Calculated properties

1. triclinic V$_{2}$O$_{3}$ in P1, no. 1: r2SCAN+U splitting between the top valence band and the next same-spin band 0.01 eV